Calculated properties

1. spinel CdIn2O4 (Fd-3m): RPBE volume of the unit cell (56 atoms) 827.7 Å³
2. TiNi6Ga (P4/mmm): PET-MAD-S 1.6 (machine-learned potential) volume of the unit cell 89.65 Å³, number of atoms in the cell 8
3. CdZnSSe (Cm): DFT (LDA) volume of the unit cell (24 atoms) 551.6 Å³
4. Ga2Al2N3As (Cm): DFT (LDA) volume of the unit cell (Z = 2) 211.2 Å³
5. Ir: DFT-PBE volume of the unit cell (4 atoms) 58.05 Å³
6. Ga2In3N5 (I4/mmm): DFT-PBEsol volume of the unit cell 229.4 Å³, number of atoms in the cell 20, volume per atom 11.47 Å³
7. monoclinic Ba4PtAu (No. 15): r2SCAN+rVV10 volume of the unit cell (24 atoms) 1099 Å³
8. hexagonal Al3GaB4N4As4 (No. 187): PBE+D3(BJ) volume of the unit cell 242.2 Å³, number of formula units Z 1, volume per atom 15.14 Å³